Computed values

When intermetallic Pt<sub>2</sub>CoAl<sub>3</sub> [P4/mmm, no. 123] is calculated with MACE-MPA-0 (machine-learned potential), the unit cell volume (Z = 1) is 81.32 Å³.
We ran PBEsol on La2FeAlO6 [P4/mmm] and found that its unit cell volume is 108.4 Å³ and its number of atoms in the cell is 10.